Compound, Symmetry, System, Method, Lowest optical phonon at the zone centre (negative if imaginary) [cm⁻¹]
CdHg5Te6, P3m1, "+1.6% uniaxial strain along [0001], other dimensions held", Stillinger-Weber (force field), 18.97